IrLaSiP (P4/nmm), neutral Si on the Ir site, cell size N_atoms = 32 | LDA | near-Fermi-level density of states (DOS, window half-width ≈ 0.4 eV) 0.365 states/eV per atom
NpBa4Se6 (R-3c) | r²SCAN+rVV10 | net magnetic moment μ 0.3 μ_B/atom
AgCN (R3m) | PBEsol+D3(BJ) (remark: doubtful: it relaxed to a cell whose proportions differ from the given one's by over 8%) | volume 16 Å³/atom
LiSiBO4 (I-4) | r²SCAN | energy above the hull (EAH) 0.0 meV/atom | E_coh 6.17 eV atom⁻¹ | volumetric mass density 2.77 g/cc